- SnBiF [P-6m2]: DFT (PBEsol) cell volume 64.20 Å³, number of atoms in the cell 3
- RbMnCl4 [Pm]: DFT (PBE) cell volume (Z = 3) 521.6 Å³